Compound; Symmetry; Functional; Remark; Result; experiment
α-CuH4P2O4; -; r2SCAN+rVV10; -; "convex hull distance ΔE_hull 176 meV/atom; cohesive energy E_c 3.95 eV/atom; calculated density 2.85 g/cm^3"; -
C2I2F4; #14; r2SCAN+rVV10; -; "convex hull distance ΔE_hull 262 meV/atom; cohesive energy E_c 3.74 eV/atom; calculated density 3.71 g/cm^3; SOC-corrected formation energy -1.007 eV/atom"; -
Ga13Fe11O32; #2; r2SCAN+U; -; "convex hull distance ΔE_hull 16 meV/atom; calculated density 5.74 g/cm^3"; -
BaF3; #166; r²SCAN; -; "convex hull distance ΔE_hull 13 meV/atom; cohesive energy E_c 4.30 eV/atom; calculated density 5.36 g/cm^3"; -
CdSb; #61; r2SCAN+rVV10; -; "convex hull distance ΔE_hull 0.0 meV/atom; cohesive energy E_c 2.14 eV/atom; calculated density 6.74 g/cm^3; SOC-corrected formation energy -0.080 eV/atom"; density 6.91 g/cm³ (orthorhombic), formation enthalpy -14.4 kJ/mol (298 K)
Mg3CaBa2F12; #166; r²SCAN; -; "convex hull distance ΔE_hull 88 meV/atom; cohesive energy E_c 5.16 eV/atom; calculated density 4.11 g/cm^3"; -
RbHgI3·H2O; #9; r2SCAN+rVV10; -; "convex hull distance ΔE_hull 0.0 meV/atom; cohesive energy E_c 2.65 eV/atom; calculated density 4.87 g/cm^3; SOC-corrected formation energy -0.961 eV/atom"; -
AlCl5; #8; r2SCAN+rVV10; -; "convex hull distance ΔE_hull 117 meV/atom; cohesive energy E_c 2.91 eV/atom; calculated density 2.08 g/cm^3"; -
UPbK2Cl8; #10; r2SCAN+U; -; "convex hull distance ΔE_hull 62 meV/atom; calculated density 3.23 g/cm^3"; -
Nb2FeCa2O8; #15; r2SCAN+U; -; "convex hull distance ΔE_hull 89 meV/atom; calculated density 4.63 g/cm^3"; -
RuS2O8; #12; r2SCAN+rVV10; -; "convex hull distance ΔE_hull 17 meV/atom; cohesive energy E_c 4.45 eV/atom; calculated density 3.48 g/cm^3"; -
C13H8BrN3O; #2; r2SCAN+rVV10; -; "convex hull distance ΔE_hull 365 meV/atom; cohesive energy E_c 5.24 eV/atom; calculated density 1.80 g/cm^3"; -
ZnRbCsBr4; #11; r2SCAN+rVV10; -; "convex hull distance ΔE_hull 0.0 meV/atom; cohesive energy E_c 2.98 eV/atom; calculated density 4.08 g/cm^3"; -
PbKPS4; #62; r2SCAN+rVV10; -; "convex hull distance ΔE_hull 0.0 meV/atom; cohesive energy E_c 3.66 eV/atom; calculated density 3.77 g/cm^3; SOC-corrected formation energy -0.781 eV/atom"; PbKPS4 (orthorhombic): density 3.665 g/cm³ (single crystal, calculated from lattice parameters, X-ray)
ZrCrAgS4; #74; r²SCAN; -; "convex hull distance ΔE_hull 6 meV/atom; cohesive energy E_c 4.60 eV/atom; calculated density 4.37 g/cm^3"; -
InCa3Sb3; #62; r2SCAN+rVV10; -; "convex hull distance ΔE_hull 0.0 meV/atom; cohesive energy E_c 3.53 eV/atom; calculated density 4.67 g/cm^3; SOC-corrected formation energy -1.004 eV/atom"; -
MnBi3O7; #6; r2SCAN+U; -; "convex hull distance ΔE_hull 54 meV/atom; calculated density 8.65 g/cm^3; SOC-corrected formation energy -1.296 eV/atom"; -
In3TbPm2Se6; #12; r2SCAN+rVV10; 4f levels left out; "convex hull distance ΔE_hull 64 meV/atom; calculated density 6.06 g/cm^3"; -
BaCuFeF7; Cc; r2SCAN+U; -; "convex hull distance ΔE_hull 11 meV/atom; calculated density 4.91 g/cm^3"; -
PbNaRb2Br5; #36; r2SCAN+rVV10; -; "convex hull distance ΔE_hull 28 meV/atom; cohesive energy E_c 3.10 eV/atom; calculated density 4.29 g/cm^3; SOC-corrected formation energy -1.592 eV/atom"; -
IrTiBa4O8; #65; r²SCAN; -; "convex hull distance ΔE_hull 0.0 meV/atom; cohesive energy E_c 5.77 eV/atom; calculated density 7.08 g/cm^3; SOC-corrected formation energy -2.732 eV/atom"; -
C2H7N11; #2; r2SCAN+rVV10; -; "convex hull distance ΔE_hull 270 meV/atom; cohesive energy E_c 4.16 eV/atom; calculated density 1.62 g/cm^3"; -
IrLiRb2F6; #225; r²SCAN; -; "convex hull distance ΔE_hull 8 meV/atom; cohesive energy E_c 4.10 eV/atom; calculated density 5.74 g/cm^3; SOC-corrected formation energy -2.568 eV/atom"; -
GaMnSr2O5; #69; r2SCAN+U; -; "convex hull distance ΔE_hull 21 meV/atom; calculated density 5.23 g/cm^3"; -
Bi2AgSbS5; #36; r2SCAN+rVV10; -; "convex hull distance ΔE_hull 51 meV/atom; cohesive energy E_c 3.25 eV/atom; calculated density 6.09 g/cm^3; SOC-corrected formation energy -0.250 eV/atom"; -
Ba3Al2P4; Pnma; r2SCAN+rVV10; -; "convex hull distance ΔE_hull 0.0 meV/atom; cohesive energy E_c 4.34 eV/atom; calculated density 4.03 g/cm^3"; Ba3Al2P4 (orthorhombic): density 4.042 g/cm³ (200 K, X-ray density)
BaB2Te2S6; P-1; r2SCAN+rVV10; -; "convex hull distance ΔE_hull 119 meV/atom; cohesive energy E_c 4.11 eV/atom; calculated density 3.43 g/cm^3; SOC-corrected formation energy -0.631 eV/atom"; -
Ag2BaSiSeS3; #1; r²SCAN; -; "convex hull distance ΔE_hull 6 meV/atom; cohesive energy E_c 4.01 eV/atom; calculated density 4.81 g/cm^3"; -
EuNd3O4Cl4; #25; r²SCAN; 4f levels left out; "convex hull distance ΔE_hull 3 meV/atom; calculated density 5.94 g/cm^3; net magnetic moment excluding Nd 4f moments 6 μB per formula unit"; -
Li2BeH4; I-42m; r²SCAN; -; "convex hull distance ΔE_hull 12 meV/atom; cohesive energy E_c 2.67 eV/atom; calculated density 0.68 g/cm^3"; -
CuLa2SbS5; #46; r²SCAN; -; "convex hull distance ΔE_hull 2 meV/atom; cohesive energy E_c 4.77 eV/atom; calculated density 5.31 g/cm^3; SOC-corrected formation energy -1.539 eV/atom"; -
GaP3O9; Cc; r²SCAN; -; "convex hull distance ΔE_hull 8 meV/atom; cohesive energy E_c 5.25 eV/atom; calculated density 3.26 g/cm^3"; -